DFT results

With DFT-HSE06, we obtain for Ga substituting for Si (4-fold site) in tetragonal Sr$_{2}$Pd$_{4}$CuSi$_{3}$ (space group P$\bar{4}$m2) (substitution level 1/12) (remark: doubtful: it includes the strain energy of another functional's geometry) a substitution energy E$_{sub}$ of -0.21 eV.

Calculations on orthorhombic La$_{2}$ScNiIr$_{2}$Sn$_{3}$ (space group Amm2) with DFT-r2SCAN yield a Drude plasma energy ħΩ_p of 2.73 eV, an RMS Fermi velocity of 3.68 ×10⁵ m/s, a ρλ of 26.1 ×10⁻¹⁶ Ω m², a minimum plasma frequency of 2.30 eV, a maximum plasma frequency of 3.41 eV and a product of bulk resistivity and mean free path (ρ$_{0λ}$) along the optimal axis of 18.1 ×10⁻¹⁶ Ω m².

With PBEsol+D3, we obtain for SnSi7C8 (space group C2) a calculated largest spacing between adjacent energy levels near the Fermi level of 1.390 eV and a calculated ε(lowest unoccupied) − ε(highest occupied) of 1.390 eV.

With r2SCAN+rVV10, we obtain for triclinic C$_{10}$H$_{13}$N$_{2}$O$_{7}$Re (space group P$\bar{1}$) a m$_{e}$* of 13.00 m_0.

Calculations on PrMg (110)/MgAl$_{2}$Se$_{4}$ (0001) with r2SCAN+rVV10 with HSE06 band edges (remark: this method failed a lab check: a barrier's change between two metals on one substrate; 4f levels left out) yield an E$_{c}$ − E$_{F}$ at the interface of -0.106 eV and an E$_{F}$ − E$_{v}$ at the interface of 2.06 eV.

Calculations on tetragonal NbTcO$_{4}$ (space group I4$_{1}$md) with DFT-r2SCAN yield an E$_{form}$ of -2.30 eV atom⁻¹.

Calculations on orthorhombic Sc$_{2}$TiO$_{5}$(100) (space group Cmc2$_{1}$) (Sc$_{2}$TiO$_{5}$ termination above Sc$_{2}$TiO$_{5}$) with DFT-r2SCAN yield a filled surface-state level above E$_{v}$ of 0.38 eV and a direction-averaged surface stress (tensile positive) of 1.9 N/m.

Calculations on Zr6AgIn5 (space group Cmmm) with DFT-r2SCAN yield a minimum Zr–In interatomic distance of 3.07 Å and a minimum Ag–In interatomic distance of 3.09 Å.

With DFT-r2SCAN, we obtain for monoclinic Nb$_{2}$Ga$_{3}$Al$_{4}$ (space group C2/m) a V/N of 16.0 Å3/atom.

With r2SCAN shifted to the HSE06 gap, we obtain for AgRuF5 (space group C2/c) a calculated onset energy in excess of the band gap E$_{g}$ of 0.19 eV, a direct absorption edge (α = 10 μm⁻¹) of 2.83 eV, a 589 nm absorption coefficient due to k-conserving transitions of 0.00 per μm and an ideal solar cell efficiency for a 0.5 μm thick absorber with direct absorption only of 13.1 %.

Calculations on Cu7Ge8Sb5S24 (space group P1) with optB86b-vdW yield an E$_{form}$ of -0.30 eV atom⁻¹.

With r2SCAN with HSE06 band edges, we obtain for antisite As on the Ga sublattice in cubic Ga$_{8}$As$_{7}$P (space group F$\bar{4}$3m) (lattice site 16e (0.13, 0.13, 0.13), growth environment where the defect forms most readily) (remark: further charges may be stable) an E$_{form}$ at the VBM (q = +2) of 0.37 eV, an E$_{form}$ at the VBM (q = +1) of 0.74 eV and an E$_{form}$ at the VBM (q = 0) of 1.48 eV.

Calculations on MoCo (space group Pmma) with SCAN+rVV10 yield a density of states within about 0.4 eV of the Fermi energy of 0.882 states/eV per atom.

Calculations on tetragonal KNa$_{2}$VO$_{4}$ (space group I$\bar{4}$2m) (external pressure of 2.5 GPa) with DD-r2SCANH yield a calculated direct gap E$_{g}$,dir of 7.673 eV.

With DFT-r2SCAN, we obtain for orthorhombic YPdAs (space group Pnma) a DOS-weighted average phonon frequency ω$_{av}$ of 138 cm⁻¹, a Debye characteristic temperature from the first moment of the phonon spectrum of 265 K, a widest gap in the phonon density of states of 0 cm⁻¹, a zero-point vibrational energy (ZPVE) of 25.7 meV per atom and an isochoric specific heat capacity (298 K) of 0.266 J/(g K).

Calculations on Mn at infinite dilution in cubic ScAg$_{2}$Al (space group Fm$\bar{3}$m) with DFT-r2SCAN (remark: it replaces Ag; with a chemical potential of -0.07 eV for the replaced atom) yield a ΔH$_{sol}$ (elemental solute reference) of 0.32 eV.

With DFT-r2SCAN, we obtain for Ta2RuPt (space group C2/m) an Im ε$_{inter}$ at ħω = 0.5 eV of 76, an Im ε$_{inter}$ at ħω = 0.75 eV of 57, an Im ε$_{inter}$ at ħω = 1 eV of 43, an Im ε$_{inter}$ at ħω = 1.25 eV of 33, an Im ε$_{inter}$ at ħω = 1.5 eV of 30 and an Im ε$_{inter}$ at ħω = 2 eV of 25.

Calculations on tetragonal BaCa$_{4}$Si$_{3}$ (space group P4/mmm) with DFT-r2SCAN yield a B$_{0}$ of 39 GPa.

Calculations on hexagonal niobium nitride (10$\bar{1}$0)/tin dioxide (110) with r2SCAN+rVV10 with HSE06 band edges (remark: this method failed a lab check: a barrier's change between two metals on one substrate) yield an E$_{c}$ − E$_{F}$ at the interface of 0.22 eV and an E$_{F}$ − E$_{v}$ at the interface of 2.63 eV.

Calculations on NaGaTe2 (space group No. 115) (biaxial ε_∥ = +0.5%, (001) plane) with HLE17 yield a median optical transition energy of 4.744 eV.

With DFT-r2SCAN, we obtain for monoclinic Nb$_{2}$Te$_{2}$S (space group P2$_{1}$/m) a mean Nb Bader volume of 15.2 Å3, a mean Te Bader volume of 30.4 Å3 and a mean S Bader volume of 24.3 Å3.

Calculations on tetragonal La$_{2}$Ni$_{4}$Sn$_{3}$Sb (space group P$\bar{4}$m2) with DFT-r2SCAN yield a number of electrons in occupied 5s states per Sn atom of 1.4, a normalized first moment of the occupied Sn 5s projected density of states about E$_{F}$ of -7.71 eV, a number of electrons in occupied 5p states per Sn atom of 2.9, a normalized first moment of the occupied Sn 5p projected density of states about E$_{F}$ of -2.84 eV, a number of electrons in occupied 5s states per Sb atom of 1.5 and a normalized first moment of the occupied Sb 5s projected density of states about E$_{F}$ of -10.15 eV.

With Boltzmann equation in PET-MAD, on a structure that the potential relaxed and DFT didn't, we obtain for trigonal CaMg$_{2}$BiP (space group P3m1) (temperature: 300, grain: 50) a fractional contribution of the wave-like channel to κ$_{ph}$ at T = 300 K from the BTE using a machine-learning potential (MLP) of 2.73 %, a MLIP-BTE ratio of four-phonon to total scattering for heat-conducting modes at T = 300 K of 8.3 %, a phonon mean free path at 50% cumulative lattice thermal conductivity at 300 K (BTE, machine-learning potential) of 42.2 nm, an a-axis lattice thermal conductivity at 300 K (BTE, machine-learned potential) of 2.85 W/m-K, a b-axis lattice thermal conductivity at 300 K (machine-learned interatomic potential, phonon BTE) of 2.85 W/m-K and a c-axis lattice thermal conductivity at 300 K from the Boltzmann transport equation with a machine-learned potential of 2.52 W/m-K.

Calculations on Y2ScInN4 (space group Pmm2) (-1.2% uniaxial strain along [001]) with DFT-HSE06 yield a calculated direct gap E$_{g}$,dir of 1.831 eV.